Compound, Symmetry, Case, Theory, Remark, Result
TiAl3-type VPt3, -, -, r2SCAN + spin-orbit coupling, -, m_orb(V) for M ∥ [1 −1 0] 0.059 μB
Sb3AsSe6, P21/m, "Sb vacancy, site 2e at 0.43 0.25 0.86", HSE06 hybrid DFT, further charges may be stable, transition level ε(+/3−) measured from the VBM 0.08 eV; transition level ε(+/3−) measured down from the CBM 0.31 eV
CuMn2CrO6, P1, -, r2SCAN+U, without LO-TO splitting, highest optical phonon frequency at Γ 640 cm-1
Pd1 Rh9 Ti2, P4/mmm, -, r2SCAN meta-GGA, -, bulk modulus K 252 GPa